{"formula": "PbPd", "sg": "Cmcm", "xc": "PET-MAD-S 1.6 (machine-learned potential)", "volume of the conventional unit cell (Z = 4) [Å³]": 177.3}